Calculated properties

L12 Fe3Ge, +1.6% biaxial strain in (001), no Poisson relaxation by DFT (PBEsol) => lowest optical-branch frequency at the BZ center (negative for an imaginary mode) 161.8 cm-1
HfIrCu (Cmcm), +1.6% biaxial strain in (010), no Poisson relaxation by hybrid DFT (HSE06) => lowest optical-branch frequency at the BZ center (negative for an imaginary mode) 80.52 cm-1
TiTa2Nb3 (P4/mmm), uniaxial [110] strain of +3% by DFT (r2SCAN) => lowest optical-branch frequency at the BZ center (negative for an imaginary mode) 43.05 cm-1
ordered Cd0.25Zn0.75S0.75Te0.25 (P3m1), uniaxial [1-100] strain of -1.5% by DFT (PBEsol) => lowest optical-branch frequency at the BZ center (negative for an imaginary mode) 36.91 cm-1